Computed values

Calculations on SiCl₄ (I-43m) with r2SCAN+D3(BJ) (remark: doubtful: two programs disagree under rev-vdW-DF2) yield a unit cell volume of 320.9 Å³ and a number of atoms in the cell of 10.
Calculations on CsGeI₂Br (P4/mmm) with r2SCAN+D3(BJ) yield a unit cell volume of 194.1 Å³ and a number of atoms in the cell of 5.